Calculated properties

With r²SCAN+rVV10, we obtain for PaBaCsS4 in I4mm a closest Pa–S contact distance of 2.56 Å, a closest Ba–S contact distance of 3.21 Å and a closest Cs–S contact distance of 3.26 Å.
Calculations on Nb2FePtSn2 in I-42d with HSE06 hybrid DFT yield a calculated largest eigenvalue gap in the neighborhood of the Fermi level of 1.106 eV and a calculated occupied-unoccupied gap of 1.106 eV.
With r2SCAN meta-GGA, we obtain for Ta2SrO6 in Imma a ΔEf of -3.1 eV atom⁻¹.
With r2SCAN meta-GGA, we obtain for FeLa2BaS5 in I4/mcm a bulk-to-shear modulus ratio of 1.74, a longitudinal acoustic velocity of 4.77 km/s, a vt of 2.72 km/s, a Debye velocity of 3.02 km/s, a Debye temperature of 312 K and a κ_min of 0.68 W/m·K.
With r2SCAN meta-GGA, we obtain for AlPdPr in P-62m a ΔEf of -0.8 eV atom⁻¹.
With r²SCAN+rVV10, we obtain for TcCs2I4Br2 in C2/m an electric field gradient (EFG) Vzz at cesium nuclei of 1.38 ×10²¹ V/m², an EFG asymmetry (Cs) of 0.22, a Cs quadrupolar coupling constant CQ (absolute value) of 0.114 MHz, a highest pure quadrupole resonance frequency of cesium of 0.024 MHz, an electric field gradient (EFG) Vzz at technetium nuclei of -3.72 ×10²¹ V/m² and an EFG asymmetry (Tc) of 0.17.
Calculations on CrSeS in R3m with r²SCAN+rVV10 yield a ρλ product along the least favorable axis of 62.7 ×10⁻¹⁶ Ω m² and a spin polarization of the current of 35 %.
With r2SCAN meta-GGA, we obtain for Al4Ga3PdBa2 in P-4m2 a barium 5d density of states at the Fermi energy per eV per barium atom of 0.57, a palladium 4d density of states at the Fermi energy per eV per palladium atom of 0.26, a gallium 4s density of states at the Fermi energy per eV per gallium atom of 0.031, a gallium 4p density of states at the Fermi energy per eV per gallium atom of 0.28 and an aluminum 3p density of states at the Fermi energy per eV per aluminum atom of 0.43.